Computed values

Zn2SeS (space group R3m), free carriers (electrons)
functional: r2SCAN with spin–orbit coupling
thermoelectric power at 600 K and a carrier density of 1e+18 cm⁻³: -357 μV/K
thermoelectric power at 600 K and a carrier density of 1e+19 cm⁻³: -173 μV/K
thermoelectric power at 600 K and a carrier density of 1e+20 cm⁻³: -54 μV/K

Mg3MoN4 (space group Pmn21), free carriers (electrons)
functional: HSE06 with spin–orbit coupling
thermoelectric power at 600 K and a carrier density of 1e+18 cm⁻³: -805 μV/K
thermoelectric power at 600 K and a carrier density of 1e+19 cm⁻³: -606 μV/K
thermoelectric power at 600 K and a carrier density of 1e+20 cm⁻³: -408 μV/K
thermoelectric power at 600 K and a carrier density of 1e+21 cm⁻³: -210 μV/K

TlSmSe2 (space group R-3m), electrons
functional: r2SCAN with spin–orbit coupling
thermoelectric power at 600 K and a carrier density of 1e+18 cm⁻³: -708 μV/K
thermoelectric power at 600 K and a carrier density of 1e+19 cm⁻³: -509 μV/K
thermoelectric power at 600 K and a carrier density of 1e+20 cm⁻³: -312 μV/K
thermoelectric power at 600 K and a carrier density of 1e+21 cm⁻³: -124 μV/K

Ca2(CN2)F2 (space group P-3m1), holes
functional: r2SCAN with spin–orbit coupling
remark: The holes are so heavy that they may hop rather than move in bands, which the calculation assumes
thermoelectric power at 600 K and a carrier density of 1e+18 cm⁻³: 845 μV/K
thermoelectric power at 600 K and a carrier density of 1e+19 cm⁻³: 647 μV/K
thermoelectric power at 600 K and a carrier density of 1e+20 cm⁻³: 448 μV/K
thermoelectric power at 600 K and a carrier density of 1e+21 cm⁻³: 251 μV/K

Ge3Te2Se (space group P3m1), p-type carriers
functional: r2SCAN with spin–orbit coupling
remark: The undoped crystal's own electrons and holes change the coefficient by 10 μV/K or more up to 10¹⁸ per cm³ at 600 K and up to 10¹⁹ at 900 K, and the second set's often at heavier doping and lower temperature too. Those values, of which some even have their sign reversed, hang on the gap, and on giving electrons and holes the same relaxation time. r2SCAN usually makes a gap too narrow. HSE06 gives these bands a gap of 0.57 eV
thermoelectric power at 600 K and a carrier density of 1e+18 cm⁻³: 204 μV/K
thermoelectric power at 600 K and a carrier density of 1e+19 cm⁻³: 350 μV/K
thermoelectric power at 600 K and a carrier density of 1e+20 cm⁻³: 182 μV/K
thermoelectric power at 600 K and a carrier density of 1e+21 cm⁻³: 73 μV/K

ZnIn2TeSe3 (space group P1), p-type carriers
functional: r2SCAN with spin–orbit coupling
thermoelectric power at 600 K and a carrier density of 1e+18 cm⁻³: 545 μV/K
thermoelectric power at 600 K and a carrier density of 1e+19 cm⁻³: 351 μV/K
thermoelectric power at 600 K and a carrier density of 1e+20 cm⁻³: 181 μV/K
thermoelectric power at 600 K and a carrier density of 1e+21 cm⁻³: 81 μV/K

Ba2DyNbO6 (space group Fm-3m), free carriers (electrons)
functional: r2SCAN with spin–orbit coupling
thermoelectric power at 600 K and a carrier density of 1e+18 cm⁻³: -736 μV/K
thermoelectric power at 600 K and a carrier density of 1e+19 cm⁻³: -537 μV/K
thermoelectric power at 600 K and a carrier density of 1e+20 cm⁻³: -339 μV/K
thermoelectric power at 600 K and a carrier density of 1e+21 cm⁻³: -146 μV/K

C4H5AgN2 (space group P21/c), p-type carriers
functional: r2SCAN with spin–orbit coupling
thermoelectric power at 600 K and a carrier density of 1e+18 cm⁻³: 740 μV/K
thermoelectric power at 600 K and a carrier density of 1e+19 cm⁻³: 542 μV/K
thermoelectric power at 600 K and a carrier density of 1e+20 cm⁻³: 344 μV/K
thermoelectric power at 600 K and a carrier density of 1e+21 cm⁻³: 149 μV/K